Simulation summary

| Crystal | Symmetry | Functional | Remark | Result |
|---|---|---|---|---|
| RbLiMgSe2 | I-4m2 | RPA@r²SCAN | doubtful: it includes the strain energy of another functional's geometry | formation energy -1.53 eV/atom |
| GaS2 | P-1 | r²SCAN+rVV10 | - | d_interlayer (bulk) 4.87 Å; distance of closest approach between atoms of different layers 3.39 Å |
| MgNb3S6 | P6322 | DFT-r2SCAN | - | electric field gradient (EFG) Vzz at magnesium nuclei -0.71 ×10²¹ V/m²; EFG asymmetry parameter η at the Mg site 0.00; magnitude of the Mg quadrupole coupling constant 3.43 MHz; highest pure quadrupole resonance frequency of magnesium 1.03 MHz; electric field gradient (EFG) Vzz at sulfur nuclei -2.41 ×10²¹ V/m²; EFG asymmetry parameter η at the S site 0.83 |
| KPdO6Br | P312 | DFT-r2SCAN | - | εs 8.3 |